compound	space group	case	theory	remark	result
Pr2Ir3Ge5	#72	-	r²SCAN	-	real part of the dielectric constant at a wavelength of 633 nm 6.0; ε_2 at 633 nm 15
ScPbIO6	P312	-	r²SCAN	-	formation energy from the elements -1.6 eV atom⁻¹
Cs2ZnSe2	Ibam	-	r2SCAN+rVV10 shifted to the HSE06 gap	-	lowest photon energy with direct absorption coefficient α_dir ≥ 1 μm⁻¹ 3.40 eV; calculated absorption threshold measured from the band-gap energy 0.16 eV; lowest photon energy with direct absorption coefficient α_dir ≥ 10 μm⁻¹ 4.04 eV; absorption coefficient at 589 nm from direct transitions 0.00 per μm; ideal PCE at 0.5 μm absorber thickness (direct transitions only) 1.6 %
ThRhSn	#189	-	PBEsol + SOC	-	intrinsic resistivity at 300 K 46 μΩ-cm
Mg2CdO3	#9	-	r²SCAN	-	G 37.9 GPa; elastic modulus (E) 103 GPa; Poisson's ratio 0.35; crystallographic density D_x 4.40 g/cc; bulk modulus (K) 118 GPa; elastic anisotropy (universal index) 2.3
LaScO3/SrZr0.25Ge0.75O3 on BiGa0.75In0.25O3(001)	-	-	a dielectric-dependent hybrid + SOC	this method failed a lab check: barrier for electrons	conduction band offset of SrZr0.25Ge0.75O3 with respect to LaScO3 -1.678 eV
CsRbLi2Zn2O4	#21	-1% uniaxial strain along [001]	PBEsol	-	volume per atom 14 A^3/atom
LiAsF6·3H2O	#186	conduction-band electrons	HSE06 + SOC	-	thermoelectric power (TEP) at 300 K with doping of 1e+18 per cubic centimetre -482 μV/K; thermoelectric power (TEP) at 300 K with doping of 1e+19 per cubic centimetre -287 μV/K; thermoelectric power (TEP) at 300 K with doping of 1e+20 per cubic centimetre -116 μV/K; thermoelectric power (TEP) at 300 K with doping of 1e+21 per cubic centimetre -28 μV/K
trigonal Ti2O(0001) on trigonal SrMg2As2(0001)	-	-	r2SCAN+rVV10 with HSE06 band edges	this method failed a lab check: a barrier's change between two metals on one substrate	n-type barrier height 0.317 eV; p-type barrier height 1.54 eV
Mg2Rh2In	Immm	-	r²SCAN	-	hyperbolic bandwidth 0.00 eV; ⟨ε_2^inter⟩ (800–2500 nm) 32
V2O3F3	P1	-	r2SCAN+U	-	volume per atom 13 A^3/atom
BiGaS3	#40	-	r2SCAN + SOC	-	intrinsic S at 900 K -268 μV/K